SrZr$_2$Pt$_2$ (space group I4/mmm), neutral O$_{i}$, 25-atom cell, from the pure elements | r2SCAN+rVV10 | formation enthalpy: -3.54 eV
Y$_8$C$_3$O (space group R-3m) | r2SCAN+rVV10 | theoretical bandgap: 0.00 eV
C$_{16}$H$_{22}$La$_2$O$_{14}$P$_4$ (space group P-1) | r2SCAN+rVV10 | E(VB) − E(VB−1): 0.18 eV
I4/mcm Hf$_2$Si(101) contact to P-3m1 SrMg$_2$As$_2$(10-11) | r2SCAN+rVV10 with HSE06 band edges (remark: this method failed a lab check: a barrier's change between two metals on one substrate) | electron barrier height: 0.473 eV | hole barrier height: 1.38 eV
Mg3Hg2Se5 (space group I-4m2), (001) surface | r2SCAN+rVV10 | specific surface energy: 0.27 J/m2
Pt2SnS6 (space group C2/m), Sb on Sn's site, in the growth that favours it most | r2SCAN+rVV10 with HSE06 band edges | E$_{form}$ (E$_F$ at midgap): 0.10 eV
BaCuSb (space group I41md) | r2SCAN+SOC | spin splitting ΔE$_{VB}$: 11 meV | conduction-band spin splitting Δ$_c$: 0.00 meV | spin-splitting coefficient α for conduction electrons: 0.25 eV Å
Al$_{0.5}$Si$_{0.5}$O$_{1.5}$N$_{0.167}$ glass | r2SCAN+rVV10 (remark: a learned potential made the glass) | harmonic phonon specific heat at 100 K: 0.236 J/g·K | harmonic phonon specific heat at 150 K: 0.399 J/g·K | harmonic phonon specific heat at 200 K: 0.540 J/g·K | harmonic phonon specific heat at 250 K: 0.658 J/g·K | harmonic phonon specific heat at 300 K: 0.755 J/g·K | harmonic phonon specific heat at 400 K: 0.897 J/g·K
ScIrCoIn (space group F-43m), (110) surface, 4.4 Å film | r2SCAN+rVV10 | net magnetic moment μ: 0.35 μ_B/atom
MgCdSTe (space group Pmm2), -4.5% biaxial strain in the (001) plane | HSE06 | theoretical E$_g$^dir: 1.759 eV
MnPt$_9$Au$_2$ (space group P4/mmm), +1.5% biaxial strain in the (100) plane | PBEsol | c: 12.02 angstrom | crystal density: 19.97 g cm⁻³ | mean nearest-neighbour (NN) spacing: 2.736 angstrom | smallest first-neighbour distance of manganese: 2.701 angstrom | longest center-to-vertex distance in the Mn coordination polyhedron: 2.764 angstrom | out-of-plane strain ε$_⊥$ for the (100) orientation: -2.062 %
C$_{16}$H$_{16}$N$_6$ (space group P2$_1$/c) | r2SCAN+rVV10 | formation energy relative to the convex hull: 168 meV atom⁻¹ | E$_{coh}$: 5.03 eV/atom | crystal density: 1.50 g cm⁻³